Computed values

We ran PBEsol+DMFT on Ca2NiIn in #123 and found that its electronic heat capacity coefficient γ is 6.660 mJ/(mol K²).
We ran r2SCAN meta-GGA on Ni2PtCu2Ga2 in #12 and found that its energy above hull is 75 meV/atom, its cohesive energy is 4.34 eV/atom, its states at Fermi level is 0.46 per eV per atom, its unenhanced Sommerfeld coefficient is 7.56 mJ/(mol K²), its density is 10.99 g/cm³ and its formation energy with spin-orbit coupling is -0.270 eV/atom.
We ran r2SCAN meta-GGA on Y4PdGa3 in #25 and found that its energy above hull is 49 meV/atom, its cohesive energy is 4.39 eV/atom, its states at Fermi level is 0.74 per eV per atom, its unenhanced Sommerfeld coefficient is 14.00 mJ/(mol K²) and its density is 5.92 g/cm³.
When CeAu2Ge2 in #12 is calculated with r2SCAN meta-GGA, the energy above hull is 0.0 meV/atom, the cohesive energy is 4.30 eV/atom, the states at Fermi level is 0.36 per eV per atom, the unenhanced Sommerfeld coefficient is 4.20 mJ/(mol K²), the density is 10.91 g/cm³ and the formation energy with spin-orbit coupling is -0.596 eV/atom.
We ran r2SCAN meta-GGA on Sc5HfAl4 in #123 and found that its energy above hull is 49 meV/atom, its cohesive energy is 4.46 eV/atom, its states at Fermi level is 0.63 per eV per atom, its unenhanced Sommerfeld coefficient is 14.9 mJ/(mol K²), its density is 4.24 g/cm³ and its formation energy with spin-orbit coupling is -0.371 eV/atom.
We ran PET-MAD, anharmonic (SCPH), on a structure that the potential relaxed and DFT didn't on HfTi2TaNbC5 in #8 (temperature: 700) and found that its vibrational entropy at 700 K by SCPH in a learned potential is 356 J/(mol K), its temperature from which it is stable by SCPH in a learned potential is 0.0 K and its anharmonicity σ, without zero-point motion, at 700 K by SCPH in a learned potential is 0.23.
We ran r²SCAN+rVV10 on Hg3ZrSe2Cl6 in #14 and found that its vibrational entropy (50 K) is 106 J/(mol K), its vibrational entropy (100 K) is 226 J/(mol K), its vibrational entropy (200 K) is 395 J/(mol K), its vibrational entropy (298 K) is 506 J/(mol K), its vibrational entropy (600 K) is 710 J/(mol K) and its vibrational entropy (1000 K) is 862 J/(mol K).
When GaBi in P4/nmm is calculated with r²SCAN+rVV10, the energy above hull is 74 meV/atom, the cohesive energy is 2.72 eV/atom, the states at Fermi level is 0.36 per eV per atom, the unenhanced Sommerfeld coefficient is 1.70 mJ/(mol K²), the density is 8.61 g/cm³ and the formation energy with spin-orbit coupling is 0.084 eV/atom.
We ran DFT-LDA on epsilon-iron (Fe) and found that its entropy at 298.15 K is 22.24 J/(mol K). Experiment gives Fe (Im-3m) a standard entropy of 6.49 cal/(mol K) (298 K, low-temperature calorimetry).
When molybdenum(III) oxide (Mo2O3) in #167 is calculated with PBEsol+DMFT, the electronic heat capacity coefficient γ is 1.235 mJ/(mol K²).
When SnPdTe3Se in #156 is calculated with PBEsol+DMFT, the electronic heat capacity coefficient γ is 5.634 mJ/(mol K²).
When FeIrCuGa in #216 is calculated with r2SCAN meta-GGA, the energy above hull is 77 meV/atom, the cohesive energy is 4.82 eV/atom, the states at Fermi level is 0.50 per eV per atom, the unenhanced Sommerfeld coefficient is 4.72 mJ/(mol K²), the density is 12.06 g/cm³ and the formation energy with spin-orbit coupling is -0.186 eV/atom.
When AgIn2PSe2 in #119 is calculated with first-order quasi-harmonic phonons in HSE06 (with r²SCAN's k-mesh correction), the mean linear thermal expansion at 300 K by HSE06 is 5.8 10⁻⁶/K, the mean linear thermal expansion from 300 to 1000 K by HSE06 is 6.3 10⁻⁶/K, the mean Grüneisen parameter at 300 K by HSE06 is 0.66, the thermal pressure coefficient at 300 K by HSE06 is 0.94 MPa/K, the Reuss bulk modulus at 300 K by HSE06 is 52.8 GPa and the heat capacity at constant pressure at 300 K by HSE06 is 141.6 J/(mol K).
We ran r2SCAN meta-GGA on Ba2HfIrO6 in #166 and found that its energy above hull is 69 meV/atom, its cohesive energy is 6.15 eV/atom, its states at Fermi level is 0.34 per eV per atom, its unenhanced Sommerfeld coefficient is 8.1 mJ/(mol K²), its density is 8.51 g/cm³ and its formation energy with spin-orbit coupling is -2.704 eV/atom.
We ran r2SCAN meta-GGA on LiGe2N3 in #36 and found that its vibrational entropy (50 K) is 2.4 J/(mol K), its vibrational entropy (100 K) is 14.4 J/(mol K), its vibrational entropy (200 K) is 49.8 J/(mol K), its vibrational entropy (298 K) is 84.0 J/(mol K), its vibrational entropy (600 K) is 167.4 J/(mol K) and its vibrational entropy (1000 K) is 238.2 J/(mol K).
We ran PBEsol+DMFT on Mg2PdGaO6 in R3 and found that its electronic heat capacity coefficient γ is 27.06 mJ/(mol K²).
When Pd6AuZn in #12 is calculated with r2SCAN meta-GGA, the energy above hull is 2 meV/atom, the cohesive energy is 3.90 eV/atom, the states at Fermi level is 0.93 per eV per atom, the unenhanced Sommerfeld coefficient is 17.60 mJ/(mol K²), the density is 12.43 g/cm³ and the formation energy with spin-orbit coupling is -0.213 eV/atom.
We ran r2SCAN meta-GGA on Ag5Au2Zn5 in #12 and found that its energy above hull is 25 meV/atom, its cohesive energy is 2.47 eV/atom, its states at Fermi level is 0.24 per eV per atom, its unenhanced Sommerfeld coefficient is 6.7 mJ/(mol K²), its density is 10.93 g/cm³ and its formation energy with spin-orbit coupling is -0.093 eV/atom.
We ran ab initio molecular dynamics (r²SCAN, at a learned potential's melting point) on Ho4PdGa12 in #229 and found that its heat of fusion by ab initio dynamics is 347 kJ/mol, its change of volume on melting is 8.7 %, its volume of the crystal at the calculated melting point, by ab initio dynamics is 19.53 Å³ per atom, its density of the melt at the calculated melting point, by ab initio dynamics is 7.37 g/cm³, its mean diffusion coefficient of the melt's atoms at the calculated melting point, by ab initio dynamics is 1.5 10⁻⁵ cm²/s and its density of states at the Fermi level of the melt at the calculated melting point, by ab initio dynamics is 0.44 per eV and atom.
When orthorhombic diiron phosphide (Fe2P) is calculated with r2SCAN meta-GGA, the energy above hull is 7 meV/atom, the cohesive energy is 4.56 eV/atom, the states at Fermi level is 0.23 per eV per atom, the unenhanced Sommerfeld coefficient is 1.62 mJ/(mol K²) and the density is 7.12 g/cm³. As measured, Fe2P (Pnma) has a density of 6.86 g/cm³ (allabogdanite).
We ran r2SCAN meta-GGA on Ba2AuAl6Si4 in #166 and found that its energy above hull is 17 meV/atom, its cohesive energy is 4.05 eV/atom, its states at Fermi level is 0.17 per eV per atom, its unenhanced Sommerfeld coefficient is 5.2 mJ/(mol K²), its density is 4.18 g/cm³ and its formation energy with spin-orbit coupling is -0.390 eV/atom.
We ran r2SCAN meta-GGA on Ti4GaC2Sb in #187 and found that its energy above hull is 42 meV/atom, its cohesive energy is 5.71 eV/atom, its states at Fermi level is 0.37 per eV per atom, its unenhanced Sommerfeld coefficient is 6.96 mJ/(mol K²), its density is 5.92 g/cm³ and its formation energy with spin-orbit coupling is -0.793 eV/atom.
We ran PBEsol+DMFT on Ti2Ag in I4/mmm and found that its electronic heat capacity coefficient γ is 5.139 mJ/(mol K²).
We ran r2SCAN meta-GGA on Ti5Ag in #65 and found that its energy above hull is 64 meV/atom, its cohesive energy is 4.34 eV/atom, its states at Fermi level is 0.70 per eV per atom, its unenhanced Sommerfeld coefficient is 9.96 mJ/(mol K²) and its density is 5.54 g/cm³.